First-principles data

compound; space group; system; method; resistivity at 300 K [μΩ cm]
Mo1 V1; P4/nmm; superlattice, 2/2 stacking; DFT-PBEsol; 6.0